First-principles data

Au2Pt3 (R-3m, No. 166), +1.5% shear strain between [11-20] and [0001] by MACE-MPA-0 (machine-learned potential) (remark: without LO-TO splitting) => ω_max(Γ) 152 cm⁻¹
LiO2Sc (I41/amd, No. 141), Mg(Sc) defect by r²SCAN with HSE06 band edges (remark: further charges may be stable) => FWHM at 300 K of the luminescence from electron capture by a centre of charge 0 0.72 eV
CdF8Li2Pb (Cmmm, No. 65) by r²SCAN => average Li Bader charge 0.92 e, average Pb Bader charge 2.51 e, average Cd Bader charge 1.51 e, average F Bader charge -0.73 e
Li2Ba3UO6 (C2/m) by r²SCAN+U => magnetic moment per atom 0.00 μB/atom